Cr₂CaSe₄ (space group P2/m, #10) was studied in the RPA on the spins' coupling (on r2SCAN+U's orbitals) (remark: too small to rank the orders), where its energy of antiparallel relative to parallel spins in the random phase approximation equals 2 meV per magnetic atom.